| formula | symmetry | functional | spin moment of Gd [μB] |
|---|---|---|---|
| Rh₂Gd | Fd3̄m | r2SCAN+D4 | 7.12 |
| gadolinium scandate | Pnma | r2SCAN meta-GGA | 6.85 |